First-principles data

formula & theory & remark & electronic dielectric constant & static dielectric constant \\
\hline
51.7Ta2O5-20.7Al2O3-27.6GeO2 glass (mol%) & r2SCAN+rVV10 & a learned potential made the glass & 3.76 & 14.0 \\
22Al2O3-42.5SiO2-19.7K2O-15.7B2O3 glass (mol%) & r2SCAN+rVV10 & a learned potential made the glass & 2.26 & 6.16 \\
Ge38In9Se53 glass & r2SCAN+rVV10 & a learned potential made the glass & 12.4 & 28.9 \\
amorphous Al45Y30Si25 oxide & r2SCAN+rVV10 & a learned potential made the glass & 2.98 & 9.91 \\
Ge44As21Se35 glass & r2SCAN+rVV10 & a learned potential made the glass & 14.7 & 22.1 \\
Si0.95B0.05O0.282N1.129 glass & r2SCAN+rVV10 & a learned potential made the glass & 3.78 & 7.70 \\
70B2O3-30P2O5 glass (mol%) & r2SCAN+rVV10 & a learned potential made the glass & 2.30 & 4.16 \\
87.2HfO2-10.3SiO2-2.6Al2O3 glass (mol%) & r2SCAN+rVV10 & a learned potential made the glass & 4.12 & 17.4 \\
Al0.85Sc0.15O0.6N0.6 glass & r2SCAN+rVV10 & a learned potential made the glass & 3.81 & 10.2 \\
50MgO-50SiO2 glass (mol%) & r2SCAN+rVV10 & a learned potential made the glass & 2.52 & 7.00 \\
67.6In2O3-12Al2O3-14.8SnO2-5.6Ga2O3 glass (mol%) & r2SCAN+rVV10 & a learned potential made the glass & 4.19 & 14.8 \\
amorphous Zr90Ta10 oxide & r2SCAN+rVV10 & a learned potential made the glass & 4.72 & 23.6 \\
amorphous B52P22Al18Li8 oxide & r2SCAN+rVV10 & a learned potential made the glass & 2.27 & 4.54 \\
amorphous Si55B24P21 oxide & r2SCAN+rVV10 & a learned potential made the glass; the cells have voids & 2.18 & 3.92 \\
Al0.6Si0.4O0.68N0.68 glass & r2SCAN+rVV10 & a learned potential made the glass & 3.42 & 8.71 \\
amorphous Si70Al16Zr14 oxynitride with 38% N & r2SCAN+rVV10 & a learned potential made the glass & 3.39 & 8.34 \\
As24Se76 glass & r2SCAN+rVV10 & a learned potential made the glass & 7.99 & 11.1 \\
27.3In2O3-16.5Al2O3-28.8SiO2-27.3SnO2 glass (mol%) & r2SCAN+rVV10 & a learned potential made the glass & 3.53 & 12.7 \\
amorphous Si10Te90 oxide & r2SCAN+rVV10 & a learned potential made the glass & 4.48 & 25.6 \\
amorphous Si56Ge24Al20 oxide & r2SCAN+rVV10 & a learned potential made the glass & 2.34 & 4.67 \\
57.3ZrO2-38.5SiO2-4.2La2O3 glass (mol%) & r2SCAN+rVV10 & a learned potential made the glass & 3.71 & 16.3 \\
amorphous Si63La37 oxide & r2SCAN+rVV10 & a learned potential made the glass & 3.02 & 11.1 \\
amorphous B69Mg21Si10 oxide & r2SCAN+rVV10 & a learned potential made the glass & 2.32 & 5.01 \\
amorphous Ta59Sr18Zr18Si5 oxide & r2SCAN+rVV10 & a learned potential made the glass & 3.92 & 17.7 \\
amorphous Ga50Zn27In23 oxide & r2SCAN+rVV10 & a learned potential made the glass & 3.95 & 14.5 \\
77.2SnO2-8.7Ga2O3-14.1MgO glass (mol%) & r2SCAN+rVV10 & a learned potential made the glass & 4.09 & 14.7 \\
48.1Al2O3-23.7SiO2-14.8HfO2-13.3ZrO2 glass (mol%) & r2SCAN+rVV10 & a learned potential made the glass & 3.07 & 10.2 \\
amorphous Si66H34 at 2.067 g/cm³ & r2SCAN+rVV10 & a learned potential made the glass & 11.7 & 13.8 \\
47.1La2O3-52.9TiO2 glass (mol%) & r2SCAN+rVV10 & a learned potential made the glass & 4.44 & 24.9 \\
54.8TiO2-37.6SiO2-7.5Ta2O5 glass (mol%) & r2SCAN+rVV10 & a learned potential made the glass & 3.66 & 11.7 \\
24.2Al2O3-39.8SnO2-36ZnO glass (mol%) & r2SCAN+rVV10 & a learned potential made the glass & 3.56 & 11.5 \\
Al0.73Hf0.27O0.702N0.622 glass & r2SCAN+rVV10 & a learned potential made the glass & 4.23 & 14.6 \\